First-principles data

Q: What does DFT (r2SCAN) give for AlZnCuBa (space group R3m, no. 160)?
A: The conventional cell volume (hexagonal axes) is 288.1 Å³, the number of formula units Z is 3 and the volume per atom is 24.01 Å³.

Task: estimate the DFT-PBEsol result for zinc-blende AlP (space group F4̄3m, no. 216).
Answer: volume of the conventional unit cell 164.2 Å³, number of formula units Z 4 and volume per atom 20.53 Å³

Task: estimate the r²SCAN+U result for Li2Mn5F12 (space group C2/m).
Answer: unit-cell volume (38 atoms) 431.3 Å³ and volume per atom 11.35 Å³

Task: estimate the DFT-PBEsol result for AlMo₄C₃ (space group P6₃/mmc, no. 194).
Answer: volume of the conventional unit cell 190.1 Å³ and number of atoms in the cell 16